| Formula | Space group | Method | Remark | Result |
|---|---|---|---|---|
| MoLaO4 | C2/c, no. 15 | r2SCAN+U | - | max. atomic moment 0.48 μB; magnetization 0.00 T; E(lowest non-FM order) − E(FM) -2 meV per magnetic atom |
| AlMn3LaN4 | P-1, no. 2 | DFT-r2SCAN | - | max. atomic moment 3.53 μB; magnetization 0.00 T; E(lowest non-FM order) − E(FM) -391 meV per magnetic atom |
| ZrNb2O5 | C2/m | DFT-r2SCAN | - | max. atomic moment 0.20 μB; magnetization 0.00 T; E(lowest non-FM order) − E(FM) -4 meV per magnetic atom |
| η-carbide-type Cu2Ti4O | - | DFT-r2SCAN | the magnetic order is undecided | max. atomic moment 0.38 μB; magnetization 0.28 T; absolute spin polarisation at the Fermi level 23 %; E(lowest non-FM order) − E(FM) 3 meV per magnetic atom |
| MgCuO2 | Cmme, no. 67 | r2SCAN+U | - | max. atomic moment 0.62 μB; magnetization 0.00 T; E(lowest non-FM order) − E(FM) -101 meV per magnetic atom |
| Ti2P3O12 | R-3c, no. 167 | DFT-HSE06 | - | max. atomic moment 0.10 μB; magnetization 0.05 T |
| CrIn3O6 | Ia-3, no. 206 | DFT-r2SCAN | - | max. atomic moment 2.49 μB; magnetization 0.00 T; E(lowest non-FM order) − E(FM) -3 meV per magnetic atom |
| Sn2Ti5Cu7Na14O28 | C2/m, no. 12 | r2SCAN+U | the magnetic order is undecided | max. atomic moment 0.69 μB; magnetization 0.13 T; E(lowest non-FM order) − E(FM) 0.0 meV per magnetic atom |
| MnWVB4 | Imm2, no. 44 | DFT-r2SCAN | - | max. atomic moment 2.44 μB; magnetization 0.00 T; absolute spin polarisation at the Fermi level 0.00 %; E(lowest non-FM order) − E(FM) -26 meV per magnetic atom |
| Nb2Fe3Co | R-3m | DFT-r2SCAN | - | max. atomic moment 2.63 μB; magnetization 1.34 T; absolute spin polarisation at the Fermi level 19 %; E(lowest non-FM order) − E(FM) 9 meV per magnetic atom |
| PdFe3 | Fm-3m, no. 225 | DFT-r2SCAN | - | max. atomic moment 3.17 μB; magnetization 2.09 T; absolute spin polarisation at the Fermi level 57 %; E(lowest non-FM order) − E(FM) 171 meV per magnetic atom |
| Cu2In2O5 | Pna21 | r2SCAN+U | - | max. atomic moment 0.67 μB; magnetization 0.00 T; E(lowest non-FM order) − E(FM) -1 meV per magnetic atom |
| SnNbTi2 | Fm-3m, no. 225 | DFT-r2SCAN | the magnetic order is undecided | max. atomic moment 0.45 μB; magnetization 0.00 T; absolute spin polarisation at the Fermi level 0.00 %; E(lowest non-FM order) − E(FM) -1 meV per magnetic atom |
| CaLaCoNbO6 | P21 | DFT-r2SCAN | - | max. atomic moment 2.56 μB; magnetization 0.00 T; E(lowest non-FM order) − E(FM) -8 meV per magnetic atom |
| LaMnSbO6 | P-31c | DFT-r2SCAN | - | max. atomic moment 2.51 μB; magnetization 0.00 T; E(lowest non-FM order) − E(FM) -3 meV per magnetic atom |
| FeY2S5 | Pnnm, no. 58 | r2SCAN+rVV10 | - | max. atomic moment 3.50 μB; magnetization 0.00 T; E(lowest non-FM order) − E(FM) -168 meV per magnetic atom |
| SnCoY | Pnma, no. 62 | r2SCAN+rVV10 | - | max. atomic moment 1.61 μB; magnetization 0.00 T; absolute spin polarisation at the Fermi level 0.00 %; E(lowest non-FM order) − E(FM) -59 meV per magnetic atom |
| MnCoNaRbSe3 | P2_1/c, no. 14 | DFT-r2SCAN | the magnetic order is undecided | max. atomic moment 4.09 μB; magnetization 0.13 T; E(lowest non-FM order) − E(FM) -180 meV per magnetic atom |
| Cr3Y2S12 | P-1, no. 2 | DFT-r2SCAN | - | max. atomic moment 2.75 μB; magnetization 0.00 T; E(lowest non-FM order) − E(FM) -15 meV per magnetic atom |
| VBa2Se4 | Pnma, no. 62 | DFT-r2SCAN | the magnetic order is undecided | max. atomic moment 0.97 μB; magnetization 0.05 T; absolute spin polarisation at the Fermi level 100 %; E(lowest non-FM order) − E(FM) 4 meV per magnetic atom |
| IrCo2O4 | Pbca, no. 61 | r2SCAN+U | - | max. atomic moment 2.43 μB; magnetization 0.00 T; E(lowest non-FM order) − E(FM) -31 meV per magnetic atom |
| Mn3BSb | Pm-3m | DFT-r2SCAN | - | max. atomic moment 3.27 μB; magnetization 1.67 T; absolute spin polarisation at the Fermi level 65 %; E(lowest non-FM order) − E(FM) 59 meV per magnetic atom |
| MnIrB | Cmcm | DFT-r2SCAN | the magnetic order is undecided | max. atomic moment 2.85 μB; magnetization 1.16 T; absolute spin polarisation at the Fermi level 32 %; E(lowest non-FM order) − E(FM) 0.0 meV per magnetic atom |
| Ca2Ge2O6(O2) | P-1 | DFT-r2SCAN | - | max. atomic moment 0.65 μB; magnetization 0.05 T; E(lowest non-FM order) − E(FM) -39 meV per magnetic atom |